Calculated properties

Crystal	Symmetry	Functional	Net magnetic moment per formula unit [μB]
Sc4ZrN4	I4/m	DFT (PBEsol)	0.00
CoFe₂	P3̄m1, #164	HSE06 hybrid DFT	7.50